Computed values

- Y5TiN6 (space group C2/m, No. 12), (010)-oriented surface, film 5.0 angstroms in thickness: HISS+SOC density of states within about 0.2 eV of the Fermi energy 0.209 states/eV per atom